Computed values

Fe5NiSi2 (P-4m2)
functional: PBEsol+DMFT
largest long-lived d-shell local moment in the paramagnetic state: 2.298 Bohr magnetons
highest instantaneous on-site magnetic moment of the d electrons: 2.577 Bohr magnetons